As3 Ga1 In6 P4 (R3m) by PET-OMAD-S (machine-learned potential) -> unit cell volume (hexagonal axes) 1085 Å³, number of atoms in the cell 42
AlGa2N3 (P3m1) by r2SCAN -> unit cell volume (6 atoms) 66.34 Å³